Calculated properties

Au1 Cs4 O2 Rb1 Se1 [P4/mmm, tetragonal] was studied in DFT-HSE06, where its cell volume equals 332.0 Å³ and its number of atoms in the cell equals 9. Within GFN1-xTB (tight binding), Al1 As2 Ga1 [Cm, monoclinic] is found to have a cell volume (24 atoms) of 547.6 Å³. Within DFT-HSE06, Hf2 Pt1 V1 [P4/mmm, tetragonal] is found to have a cell volume of 71.13 Å³, a number of atoms in the cell of 4 and a volume per atom of 17.78 Å³. La1 Pr1 S3 [Pnma, orthorhombic] was studied in r2SCAN+rVV10, where its cell volume (20 atoms) equals 491.6 Å³. Within MACE-MPA-0+D3(BJ) (machine-learned potential), Ca2 O3 Zn1 [Pnma, orthorhombic] is found to have a cell volume (Z = 4) of 304.1 Å³. Within PET-OMat-S (machine-learned potential), B1 Fe1 Ta1 [P-62m, hexagonal] is found to have a cell volume of 99.15 Å³ and a number of formula units Z of 3. Within DFT-HSE06, Fe4Co4Si3Ge [Pm] is found to have a cell volume of 141.3 Å³ and a number of atoms in the cell of 12. Co4 Mo1 Ti1 [F-43m, cubic] was studied in EAM (force field), where its cell volume equals 313.9 Å³, its number of formula units Z equals 4 and its volume per atom equals 13.08 Å³. Al2 Cu1 Ti2 [I4mm, tetragonal] was studied in EAM (force field) (remark: doubtful: it relaxed to a cell whose proportions differ from the given one's by over 8%), where its cell volume (Z = 2) equals 162.9 Å³. LaAgAl3 [I4mm] was studied in DFT-PBE, where its cell volume equals 213.0 Å³, its number of atoms in the cell equals 10 and its volume per atom equals 21.30 Å³. Within SevenNet-0 (machine-learned potential), Pd1 Pt1 Te2 [P-3m1, trigonal] is found to have a cell volume (4 atoms) of 89.46 Å³ and a volume per atom of 22.37 Å³. Within DFT-r2SCAN, Pu1 Si1 [Pnma, orthorhombic] is found to have a cell volume of 179.3 Å³ and a number of atoms in the cell of 8. Within DFT-r2SCAN, MnRh2Sb [I4/mmm] is found to have a cell volume of 122.4 Å³ and a number of atoms in the cell of 8. Ge1 Ta2 V3 [P63/mmc, hexagonal] was studied in DFT-r2SCAN, where its cell volume (12 atoms) equals 179.0 Å³. Within rev-vdW-DF2, AuS [P21/c] is found to have a cell volume of 163.4 Å³, a number of formula units Z of 4 and a volume per atom of 20.42 Å³. F10 Pb1 Te2 [P-4m2, tetragonal] was studied in r2SCAN+rVV10, where its cell volume equals 204.4 Å³ and its number of formula units Z equals 1.